orthorhombic Mg3Zn5Pt4O16 (Cmm2) | r2SCAN | cell volume: 1239 Å³ | number of formula units Z: 4
YSc2AlInN5 (Cm) | PET-OMAD-S+D3(BJ) (machine-learned potential) | cell volume (20 atoms): 225.5 Å³
orthorhombic Ba3Sr2Mg3 (Immm) | r2SCAN | cell volume (Z = 2): 735.8 Å³ | volume per atom: 45.99 Å³
rhombohedral Ge3Pb3C2 (R3m) | LDA | cell volume (hexagonal axes): 480.0 Å³ | number of formula units Z: 3
tetragonal La2Pd2Bi (P4/mbm) | PBEsol | cell volume (10 atoms): 244.9 Å³
MnP-type NiSi (Pnma) | PET-MAD-S 1.6 (machine-learned potential) | cell volume (Z = 4): 95.49 Å³
cubic SrIrF6 (Fm-3m) | r2SCAN | cell volume: 654.1 Å³ | number of formula units Z: 4
hexagonal Ta2MoS4Se2 (P-6m2) | rev-vdW-DF2 | cell volume (9 atoms): 181.8 Å³
orthorhombic Ca2Pb4Te3Se3 (Pmmm) | PBEsol | cell volume (12 atoms): 365.2 Å³ | volume per atom: 30.43 Å³
tetragonal HfCo2BGe (I4mm) | PET-OMat-S (machine-learned potential) | cell volume (Z = 2): 122.5 Å³
cubic perovskite BaSiO3 | HSE06 | cell volume (Z = 1): 53.78 Å³
orthorhombic HfCo6Zn5 (Cmmm) | r2SCAN | cell volume: 301.2 Å³ | number of atoms in the cell: 24